DFT results

r2SCAN+rVV10 gives K$_2$SrCeSe$_4$ (P2/m) (at 600 K) a lattice thermal conductivity κ$_L$ of 1.6 W m⁻¹ K⁻¹, a lattice contribution to thermal conductivity in the isotopically pure limit of 1.6 W m⁻¹ K⁻¹, a lattice thermal conductivity of a polycrystal with 100 nm grains of 1.4 W m⁻¹ K⁻¹, a thermal diffusivity due to phonons of 1.2 mm²/s, a C$_V$ of 1.33 MJ/(m³ K) and an anharmonic phonon linewidth as a percentage of phonon frequency (weighted by heat capacity) of 3.4.